{"formula": "Na2U(PO4)2", "sg": "P-3", "xc": "r2SCAN+U", "depth of the opposite-spin VBM below the overall VBM [eV]": 1.62, "conduction band edge splitting ΔE_c between spin channels [eV]": 0.80}
{"formula": "MgV2O2F6", "sg": "P1", "xc": "r2SCAN+U", "depth of the opposite-spin VBM below the overall VBM [eV]": 2.13, "conduction band edge splitting ΔE_c between spin channels [eV]": 0.86}
{"formula": "KAmHP3O10", "sg": "P-1", "xc": "r2SCAN", "depth of the opposite-spin VBM below the overall VBM [eV]": 2.05, "conduction band edge splitting ΔE_c between spin channels [eV]": 2.59}
{"formula": "KSn2MoF8", "sg": "P-1", "xc": "r2SCAN+U", "depth of the opposite-spin VBM below the overall VBM [eV]": 0.18, "conduction band edge splitting ΔE_c between spin channels [eV]": 0.05}
{"formula": "Ba2NpO2(PO4)2", "sg": "C2/m", "xc": "r2SCAN+U", "depth of the opposite-spin VBM below the overall VBM [eV]": 0.04, "conduction band edge splitting ΔE_c between spin channels [eV]": 0.44}
{"formula": "CoFe5(PO4)6", "sg": "R3", "xc": "r2SCAN+U", "depth of the opposite-spin VBM below the overall VBM [eV]": 0.01, "conduction band edge splitting ΔE_c between spin channels [eV]": 0.30}
{"formula": "Cr2P5O16", "sg": "P2/c", "xc": "r2SCAN+U", "depth of the opposite-spin VBM below the overall VBM [eV]": 0.99, "conduction band edge splitting ΔE_c between spin channels [eV]": 3.35}
{"formula": "SrPuCl4", "sg": "C2/c", "xc": "r2SCAN+U", "depth of the opposite-spin VBM below the overall VBM [eV]": 3.88, "conduction band edge splitting ΔE_c between spin channels [eV]": 0.81}